Calculated properties

[PBEsol] CoPd₃Ni₂ [Amm2]: volume of the conventional unit cell = 152.9 Å³, number of atoms in the cell = 12, volume per atom = 12.74 Å³
[PET-OMat-S+D3(BJ) (machine-learned potential)] Lu₂S₃ [C2/c]: volume of the unit cell = 462.7 Å³, number of atoms in the cell = 20